First-principles data

* CaHfN2 (R-3m): BSE on r²SCAN linear dichroism in N K-edge XAS 0.49 Mb, BSE depth of the lowest-energy N K-edge XAS peak below the CBM -1.2 eV